First-principles data

| formula | symmetry | theory | remark | result |
|---|---|---|---|---|
| F5Li2OW | Cm, No. 8 | r²SCAN | - | unit-cell volume 189.8 Å³; number of formula units Z 2; volume per atom 10.54 Å³ |
| O3-NaO2Ti | R-3m, No. 166 | GGA-PBEsol | - | conventional cell volume (hexagonal axes) 124.5 Å³; number of atoms in the cell 12; volume per atom 10.38 Å³ |
| wulfenite (lead molybdate) | I41/a, No. 88 | r²SCAN+U | - | conventional cell volume (24 atoms) 359.0 Å³ |
| CIn4N2O | I-42m, No. 121 | r²SCAN | - | volume of the conventional unit cell (Z = 2) 256.1 Å³ |
| HfS8Zr3 | P-4m2, No. 115 | PET-MAD-S 1.6 (machine-learned potential) | - | volume of the conventional unit cell 252.0 Å³; number of atoms in the cell 12 |
| AgLuMgPd | F-43m, No. 216 | r²SCAN+D3(BJ) | - | volume of the unit cell (Z = 4) 299.4 Å³; volume per atom 18.71 Å³ |
| aluminum antimonate | Cmmm, No. 65 | r²SCAN | - | unit-cell volume (Z = 2) 122.4 Å³ |
| Hg5S2Se3 | R3m | GGA-PBEsol | - | unit cell volume (hexagonal axes) 822.3 Å³; number of formula units Z 3 |
| half-Heusler zirconium nickel tin | F-43m, No. 216 | MS2 | - | volume of the unit cell (12 atoms) 224.4 Å³ |
| NNiTi3 | Cmcm, No. 63 | HSE | - | cell volume (Z = 4) 250.7 Å³ |
| MnO4Ru | I41md, No. 109 | r²SCAN | - | unit cell volume (24 atoms) 237.4 Å³ |
| GeLi2S4Zn | Pmn21, No. 31 | PET-OMAD-S (machine-learned potential) | - | cell volume V 313.2 Å³; number of formula units Z 2 |
| GeScTb | I4/mmm, No. 139 | GGA-PBEsol | - | unit cell volume 270.3 Å³; number of formula units Z 4; volume per atom 22.53 Å³ |
| GeSi2Sn3 | Cm, No. 8 | GGA-PBEsol | doubtful: it relaxed to a cell whose proportions differ from the given one's by over 8% | cell volume (12 atoms) 327.4 Å³ |
| HLiMo2O4 | Cm, No. 8 | r²SCAN+U | - | volume of the unit cell (16 atoms) 168.0 Å³ |
| La4Ni3PdZn2 | Cm, No. 8 | r²SCAN | - | volume of the unit cell (Z = 2) 420.2 Å³ |
| TiO | P-62m | GGA-PBEsol | - | conventional cell volume (6 atoms) 60.36 Å³ |
| CaGa2O5Pt | Cmcm, No. 63 | r²SCAN | - | unit-cell volume 502.6 Å³; number of atoms in the cell 36 |
| MoZn3Ga3 | R-3m | GGA-PBEsol | - | volume of the unit cell (hexagonal axes) 330.6 Å³; number of atoms in the cell 21; volume per atom 15.74 Å³ |
| Pu2S4U | Pbam, No. 55 | r²SCAN | - | unit-cell volume (Z = 2) 344.1 Å³; volume per atom 24.58 Å³ |
| scandium(III) telluride | Fddd, No. 70 | vdW-DF2 | - | volume of the conventional unit cell (Z = 16) 2628 Å³ |
| cobalt | P6/mmm, No. 191 | GGA-PBEsol | - | unit cell volume 31.53 Å³; number of atoms in the cell 3 |
| CuO4Y2 | Cmce, No. 64 | r²SCAN+U | - | unit cell volume (28 atoms) 351.4 Å³ |
| Ge2N2O | Imm2, No. 44 | MACE-MPA-0 (machine-learned potential) | - | unit cell volume (10 atoms) 141.2 Å³; volume per atom 14.12 Å³ |
| PSe4Y | P-1, No. 2 | HSE06+D3 | - | unit cell volume 332.9 Å³; number of formula units Z 2 |
| CdHgPo2 | Pnma, No. 62 | HSE06+D3 | - | unit cell volume 545.9 Å³; number of formula units Z 4 |
| Cl2HK | I4/mcm, No. 140 | r²SCAN+rVV10 | - | unit-cell volume 361.4 Å³; number of formula units Z 4 |
| As2CaCu4 | R-3m, No. 166 | r²SCAN | - | unit cell volume (hexagonal axes) 332.2 Å³; number of atoms in the cell 21; volume per atom 15.82 Å³ |
| Ag2GaInTe4 | Ama2, No. 40 | LDA | - | unit cell volume 983.4 Å³; number of formula units Z 4 |
| BInN2 | P3m1, No. 156 | PW91 | - | unit cell volume 174.0 Å³; number of atoms in the cell 16; volume per atom 10.88 Å³ |
| beryllium telluride | P4/nmm, No. 129 | r²SCAN+rVV10 | - | cell volume V (Z = 2) 95.28 Å³ |
| Ga2OY6 | Fm-3m, No. 225 | TM | - | unit-cell volume 843.8 Å³; number of atoms in the cell 36 |